Computed values

r2SCANh predicts that AlN2NaZn in P2_1/m, no. 11 has a magnetic moment per formula unit of 0.00 μB.
r²SCAN gives Na4PdCrO5 in Cmcm (remark: another spin order may be lower) a magnetic moment per formula unit of 2.00 μB.